ordered Bi$_{2}$Te$_{1.5}$S$_{1.5}$ (R3m)
functional: r²SCAN, of the electrons alone, at long wavelengths
linear birefringence: 0.972
index of refraction (n): 4.086

Hf(CN$_{2}$)F$_{2}$ (P4/mmm)
functional: r²SCANh, of the electrons alone, at long wavelengths
linear birefringence: 0.990
index of refraction (n): 1.809